C2H6O6Zn [P21/c, #14]
functional: r²SCAN+rVV10
energy separation between the two highest valence bands: 0.12 eV

RbPSe6 [Pca21, #29]
functional: r²SCAN+rVV10
energy separation between the two highest valence bands: 0.00 eV